crystal; space group; functional; result
Li10B14O25Cl2; F23, cubic; DFT (r2SCAN); "average on-site force constant of Li 54 N/m; average on-site force constant of B 573 N/m; average on-site force constant of O 428 N/m; average on-site force constant of Cl 58 N/m"
BaCoTeO6; C2, monoclinic; r2SCAN+U; "average on-site force constant of Ba 87 N/m; average on-site force constant of Co 478 N/m; average on-site force constant of Te 694 N/m; average on-site force constant of O 230 N/m"
beta-HgS; -; r2SCAN+rVV10; "average on-site force constant of Hg 67 N/m; average on-site force constant of S 113 N/m"
UOBr3; P42/mnm, tetragonal; r2SCAN+rVV10; "average on-site force constant of U 359 N/m; average on-site force constant of O 122 N/m; average on-site force constant of Br 68 N/m"
Li2EuSiO4; P3121; DFT (r2SCAN); "average on-site force constant of Li 83 N/m; average on-site force constant of Eu 131 N/m; average on-site force constant of Si 713 N/m; average on-site force constant of O 258 N/m"
SrRh2(P2O7)2; P-1, triclinic; DFT (r2SCAN); "average on-site force constant of Sr 91 N/m; average on-site force constant of Rh 532 N/m; average on-site force constant of P 975 N/m; average on-site force constant of O 373 N/m"
LaPd; Cmcm; DFT (r2SCAN); "average on-site force constant of La 67 N/m; average on-site force constant of Pd 44 N/m"
KSn2Cl5; I4/mcm, tetragonal; r2SCAN+rVV10; "average on-site force constant of K 21 N/m; average on-site force constant of Sn 74 N/m; average on-site force constant of Cl 47 N/m"
NiCoGeO4; Imma, orthorhombic; r2SCAN+U; "average on-site force constant of Ni 211 N/m; average on-site force constant of Co 202 N/m; average on-site force constant of Ge 509 N/m; average on-site force constant of O 237 N/m"
Cs2S3; Cmc21, orthorhombic; r2SCAN+rVV10; "average on-site force constant of Cs 33 N/m; average on-site force constant of S 118 N/m"
KNd2CuS4; Cmcm; DFT (r2SCAN); "average on-site force constant of K 28 N/m; average on-site force constant of Nd 131 N/m; average on-site force constant of Cu 52 N/m; average on-site force constant of S 102 N/m"
Ag2VO2(AsO4); P-1; DFT (r2SCAN); "average on-site force constant of Ag 67 N/m; average on-site force constant of V 576 N/m; average on-site force constant of As 735 N/m; average on-site force constant of O 251 N/m"
Cu(HSeO3)2·2H2O; P21/c, monoclinic; r2SCAN+rVV10; "average on-site force constant of Cu 217 N/m; average on-site force constant of H 247 N/m; average on-site force constant of Se 538 N/m; average on-site force constant of O 353 N/m"
In6WO12; R-3, rhombohedral; DFT (r2SCAN); "average on-site force constant of In 254 N/m; average on-site force constant of W 523 N/m; average on-site force constant of O 204 N/m"
Ba(NH3)(BH4)2; Pnma, orthorhombic; DFT (r2SCAN); "average on-site force constant of Ba 73 N/m; average on-site force constant of B 499 N/m; average on-site force constant of N 801 N/m; average on-site force constant of H 176 N/m"
Cs2Y2PaSe6; C2/m, monoclinic; r2SCAN+rVV10; "average on-site force constant of Cs 29 N/m; average on-site force constant of Y 121 N/m; average on-site force constant of Pa 184 N/m; average on-site force constant of Se 88 N/m"
BaBiO(BO3); C2/m, monoclinic; DFT (r2SCAN); "average on-site force constant of Ba 82 N/m; average on-site force constant of Bi 275 N/m; average on-site force constant of B 630 N/m; average on-site force constant of O 256 N/m"
Ba3MnHf2O9; P-3m1; r2SCAN+U; "average on-site force constant of Ba 123 N/m; average on-site force constant of Mn 369 N/m; average on-site force constant of Hf 354 N/m; average on-site force constant of O 171 N/m"
ordered Ga0.75Al0.25Sb; P-43m, cubic; r2SCAN+rVV10; "average on-site force constant of Ga 128 N/m; average on-site force constant of Al 138 N/m; average on-site force constant of Sb 153 N/m"
CoRhF6; P-1, triclinic; r2SCAN+U; "average on-site force constant of Co 201 N/m; average on-site force constant of Rh 705 N/m; average on-site force constant of F 148 N/m"
Cs3PuO4(OH)2·3H2O; C2/c, monoclinic; DFT (r2SCAN); "average on-site force constant of Cs 37 N/m; average on-site force constant of Pu 899 N/m; average on-site force constant of O 324 N/m; average on-site force constant of H 250 N/m"
HgMnTe2; R3m, rhombohedral; r2SCAN+rVV10; "average on-site force constant of Hg 15 N/m; average on-site force constant of Mn 117 N/m; average on-site force constant of Te 74 N/m"
Ta3B4; Immm; DFT (r2SCAN); "average on-site force constant of Ta 337 N/m; average on-site force constant of B 235 N/m"
MoOF3; Cm, monoclinic; r2SCAN+U+rVV10; "average on-site force constant of Mo 689 N/m; average on-site force constant of O 286 N/m; average on-site force constant of F 156 N/m"
Ca2BN2F; Pnma, orthorhombic; DFT (r2SCAN); "average on-site force constant of Ca 126 N/m; average on-site force constant of B 603 N/m; average on-site force constant of N 364 N/m; average on-site force constant of F 75 N/m"
CdCo2F6; P-31m; r2SCAN+U; "average on-site force constant of Cd 156 N/m; average on-site force constant of Co 215 N/m; average on-site force constant of F 106 N/m"
Li2(BF4)F; I41/amd, tetragonal; DFT (r2SCAN); "average on-site force constant of Li 53 N/m; average on-site force constant of B 611 N/m; average on-site force constant of F 203 N/m"
Y2Cu2O5; Pna21, orthorhombic; DFT (r2SCAN); "average on-site force constant of Y 220 N/m; average on-site force constant of Cu 207 N/m; average on-site force constant of O 173 N/m"
K2PrBr5; Pnma, orthorhombic; r2SCAN+rVV10; "average on-site force constant of K 27 N/m; average on-site force constant of Pr 128 N/m; average on-site force constant of Br 51 N/m"
LiBF4; P3121; DFT (r2SCAN); "average on-site force constant of Li 76 N/m; average on-site force constant of B 608 N/m; average on-site force constant of F 229 N/m"
BaSm2PtO5; P4/mbm; DFT (r2SCAN); "average on-site force constant of Ba 79 N/m; average on-site force constant of Sm 218 N/m; average on-site force constant of Pt 438 N/m; average on-site force constant of O 170 N/m"
filled skutterudite BaPt4Ge12; -; DFT (r2SCAN); "average on-site force constant of Ba 84 N/m; average on-site force constant of Pt 176 N/m; average on-site force constant of Ge 108 N/m"